crystal, symmetry, functional, remark, result
Ta₂W₇, "P1̄, No. 2", r²SCAN, -, magnetic moment per formula unit 0.00 μB
KO₁₀V₄, "Cmcm, No. 63", vdW-DF-cx, -, net magnetic moment 0.00 μB/formula unit
Cr₂MnSe₄, "C2/m, No. 12", r²SCAN, -, net magnetic moment 0.00 μB per formula unit
Al₅Ca₂Cu₁₂, "R3̄m, No. 166", r²SCAN, -, total magnetic moment per formula unit 0.00 μB
NOP, "Pnma, No. 62", HSE06, -, net moment per formula unit 0.00 μB
FeO₃Ra, "P3̄m1, No. 164", r2SCAN+U, -, magnetic moment 0.00 μB per formula unit
melilite-type Ca₂CoO₇Si₂, -, r²SCAN, -, total magnetic moment per formula unit 0.00 μB
NpIrPtGaSi, P4/nmm, r²SCAN, -, net magnetic moment 0.00 μB/formula unit
Ca2FeIrO6, P21/c, r2SCAN+U, -, magnetic moment 0.00 μB/formula unit
CoIr₄, "I4/m, No. 87", vdW-DF-cx, other calculations of this phase find no net moment, magnetic moment 1.49 μB per formula unit
LuYNiRh, F-43m, r²SCAN, -, magnetic moment 0.00 μB/formula unit
hexagonal Gd2O3, P-3m1, DD-r2SCANH, other calculations of this phase find no net moment, magnetic moment per formula unit 14.0 μB